First-principles data

triclinic Cd₂HgSSe₂ (P1, no. 1) by Stillinger-Weber (force field) -> unit cell volume (12 atoms) 322.1 Å³
monoclinic ordered Rb₀.₇₅K₀.₂₅I₂ (Cm, no. 8) by PBEsol -> conventional cell volume 1156 Å³, number of atoms in the cell 24
tetragonal TiTa₄Fe₅ (P4/mmm, no. 123) by EAM (force field) -> unit cell volume (10 atoms) 138.9 Å³
B19 TiPd (Pmma) by r2SCAN -> conventional cell volume (4 atoms) 61.76 Å³, volume per atom 15.44 Å³